Computed values

- LuNbO4 [P2/c], zirconium incorporated on the lutetium sublattice, under the most favorable growth conditions for the defect: r2SCAN with HSE06 band edges (remark: further charges may be stable) formation energy (EF = Eg/2) -1.24 eV